[r²SCAN] Sn₂ZnCuBa₂ (space group P-6m2): elastic stiffness constant C11 = 80.4 GPa, elastic stiffness constant C12 = 36.6 GPa, elastic stiffness constant C13 = 19.0 GPa, elastic stiffness constant C33 = 66.6 GPa, elastic stiffness constant C44 = 24.7 GPa
[r²SCAN] Ga₄PtNiY₂ (space group Amm2): elastic stiffness constant C11 = 162 GPa, elastic stiffness constant C12 = 111 GPa, elastic stiffness constant C13 = 46.3 GPa, elastic stiffness constant C22 = 193 GPa, elastic stiffness constant C23 = 80.9 GPa, elastic stiffness constant C33 = 167 GPa
[r2SCAN+rVV10] C₄H₇N₂O₃PZn (space group P2₁2₁2₁): elastic stiffness constant C44 = 10.3 GPa, elastic stiffness constant C55 = 7.1 GPa, elastic stiffness constant C66 = 10.2 GPa
[r²SCAN] Zn₂Co₂Mn (space group R-3m): elastic stiffness constant C11 = 280 GPa, elastic stiffness constant C12 = 93.0 GPa, elastic stiffness constant C13 = 43.1 GPa, elastic stiffness constant C33 = 306 GPa, elastic stiffness constant C44 = 46.5 GPa, elastic stiffness constant C14 = -42.8 GPa
[r2SCAN and HSE06] AuF₄ (space group Fdd2): elastic stiffness constant C44 = 8.9 GPa, elastic stiffness constant C55 = 4.6 GPa, elastic stiffness constant C66 = 32.1 GPa
[r2SCAN+rVV10] C₁₁H₉ClN₂O₂ (space group P-1): elastic stiffness constant C45 = -3.2 GPa, elastic stiffness constant C46 = -0.3 GPa, elastic stiffness constant C56 = -0.2 GPa
[r²SCAN] SnAu₆Ag (space group P-6m2): elastic stiffness constant C11 = 166 GPa, elastic stiffness constant C12 = 124 GPa, elastic stiffness constant C13 = 109 GPa, elastic stiffness constant C33 = 145 GPa, elastic stiffness constant C44 = 14.4 GPa
[r²SCAN] GaCoV₂ (space group Immm): elastic stiffness constant C11 = 195 GPa, elastic stiffness constant C12 = 131 GPa, elastic stiffness constant C13 = 182 GPa, elastic stiffness constant C22 = 257 GPa, elastic stiffness constant C23 = 118 GPa, elastic stiffness constant C33 = 270 GPa
[r²SCAN] Y₂SrSi₂S₈ (space group Cc): elastic stiffness constant C46 = 4.6 GPa
[r²SCAN] La2NiPdSi4 (space group Amm2): elastic stiffness constant C44 = 76.9 GPa, elastic stiffness constant C55 = 80.3 GPa, elastic stiffness constant C66 = 58.2 GPa
[r²SCAN] CuPd₂Ge (space group Cmcm): elastic stiffness constant C11 = 216 GPa, elastic stiffness constant C12 = 138 GPa, elastic stiffness constant C13 = 144 GPa, elastic stiffness constant C22 = 165 GPa, elastic stiffness constant C23 = 156 GPa, elastic stiffness constant C33 = 221 GPa
[r2SCAN+rVV10] La8Sb3As3 (space group C2): elastic stiffness constant C11 = 101 GPa, elastic stiffness constant C12 = 35.7 GPa, elastic stiffness constant C13 = 47.2 GPa, elastic stiffness constant C22 = 112 GPa, elastic stiffness constant C23 = 33.9 GPa, elastic stiffness constant C33 = 95.2 GPa